Pb2 Y1 [P21/m, monoclinic] | DFT (PBEsol) | unit cell volume (6 atoms): 164.9 Å³
Hf3ZrSn2C2 [P3m1] | BLYP | unit cell volume: 147.4 Å³ | number of formula units Z: 1
AsGaSe2Te [R3m] | optB88-vdW | unit cell volume (hexagonal axes, 15 atoms): 383.7 Å³
C5 Nb2 Ta4 [C2/m, monoclinic] | DFT (PBEsol) | unit cell volume: 260.5 Å³ | number of atoms in the cell: 22
Cd1 Ga1 N1 O1 [Pca21, orthorhombic] | DFT (r2SCAN) | unit cell volume: 214.7 Å³ | number of atoms in the cell: 16 | volume per atom: 13.42 Å³
1T-PtSe2 [P-3m1] | r2SCAN+rVV10 (remark: doubtful: it relaxed to a cell whose proportions differ from the given one's by over 8%) | unit cell volume (Z = 1): 63.55 Å³ | volume per atom: 21.18 Å³
Hf3 Ir4 Si4 [Immm, orthorhombic] | vdW-DF2 | unit cell volume: 369.4 Å³ | number of formula units Z: 2
Ca1 O8 Sr1 U2 [P21/m, monoclinic] | DFT (r2SCAN) | unit cell volume (24 atoms): 317.8 Å³
CsKIn2F6 [R3] | hybrid DFT (HSE06) | unit cell volume (hexagonal axes): 611.3 Å³ | number of formula units Z: 3
Pb3 S1 Sn3 Te5 [Pmmm, orthorhombic] | DFT (PBE) | unit cell volume: 395.4 Å³ | number of atoms in the cell: 12
Ag1 O4 S1 [P-1, triclinic] | OFR2 | unit cell volume (Z = 2): 160.2 Å³
NbW2MoS8 [P-6m2] | GFN1-xTB (tight binding) | unit cell volume (12 atoms): 204.2 Å³
Cd1 Mg2 O3 [Cmcm, orthorhombic] | DFT (r2SCAN) | unit cell volume: 259.5 Å³ | number of formula units Z: 4
tetragonal BiCoO3 | DFT (PBE) | unit cell volume: 67.60 Å³ | number of atoms in the cell: 5
bcc In | DFT (r2SCAN) | unit cell volume (2 atoms): 52.75 Å³ | volume per atom: 26.37 Å³
Mo3 N2 S6 [Amm2, orthorhombic] | r2SCAN+D4 | unit cell volume (22 atoms): 502.5 Å³